DFT results

[r2SCAN] Pd6Ag5Au (space group Cmmm): formation energy = -0.07 eV per atom
[r2SCAN with HSE06 band edges] interface between LaC2 and InAlAs2(110) (remark: this method failed its lab check): electron barrier = 0.50 eV, hole barrier = 0.86 eV
[r2SCAN+rVV10] K3AcNp2S6 (space group C2/m): electron mass (along b) = 0.39 m_e, electron mass (at 4° from a) = 0.44 m_e, electron mass (at 4° from the normal to the ab plane) = 0.74 m_e
[PET-OMAD-S (machine-learned potential)] B3N2As (space group P3m1), at a pressure of 6 GPa: volume = 8.0 Å³ per atom
[r2SCAN] Ba3Ru2O9 (space group R-3c), (10-11) slab, O (out of BaO2) termination above BaO (out of BaO2) and O: tensile surface stress averaged over directions = 0.6 N/m
[r2SCAN+D3(BJ)] TaPtSe2Te2 (space group Pm), 2D sheet, 2L: cleavage energy = 0.43 J/m²
[derived from HSE06 and from an estimate of the branch point (r2SCAN+rVV10)] Ge3Te2Se (space group P-3m1): shifted height of the branch point above the conduction-band bottom = -0.917 eV
[r2SCAN] Mo4GaSiC2 (space group P-6m2): nearest neighbours (Mo–C) = 2.10 Å, nearest neighbours (Mo–Si) = 2.59 Å, nearest neighbours (Mo–Ga) = 2.78 Å
[r2SCAN] Nb2MoO8 (space group P1) (remark: signs depend on the cell's orientation): Pockels coefficient (r42) = -0.27 pm/V, Pockels coefficient (r51) = -0.14 pm/V, Pockels coefficient (r63) = 0.13 pm/V, Pockels coefficient (r62) = 0.05 pm/V, Pockels coefficient (r13) = -0.04 pm/V, Pockels coefficient (r41) = 0.02 pm/V
[r2SCAN] In3Ga3PSb5 (space group Cm), In-site Cd (next to 1 P and 3 Sb), 1 in every 9 substituted: substitution energy = 0.49 eV
[r2SCAN] Gd3CuGeS7 (space group P63): other spins edge below the valence band top = 0.04 eV, other spins edge above the conduction band bottom = 0.01 eV
[SevenNet-l3i5 (machine-learned potential)] Au2Cu2SnSb (space group I4mm): lowest optical phonon at the zone centre (negative if imaginary) = 25.42 cm⁻¹
[r2SCAN+rVV10] C7H3BrFNO3 (space group P21): mean Bader charge (C) = 0.28 e, mean Bader charge (H) = 0.15 e, mean Bader charge (O) = -0.71 e, mean Bader charge (N) = 0.39 e, mean Bader charge (Br) = 0.01 e, mean Bader charge (F) = -0.69 e
[HSE06] C24H31BN9Tl (space group R3m): calculated least direct gap = 5.30 eV, calculated band gap with spin-orbit coupling = 5.29 eV, calculated least direct gap with spin-orbit coupling = 5.29 eV
[r2SCAN+rVV10] Sr3Ce2UP6 (space group C2/m): volume = 26.4 Å³ per atom
[r2SCAN+rVV10] CsEuTaS4 (space group P21/m): electron density of states mass = 2.3 m_e, effective density of conduction states at 300 K = 8.5e+19 per cm³, distance to the next conduction band of its spin = 0.21 eV, distance to the conduction bottom of the other spin = 0.05 eV, hole density of states mass = 20 m_e, effective density of valence states at 300 K = 2.3e+21 per cm³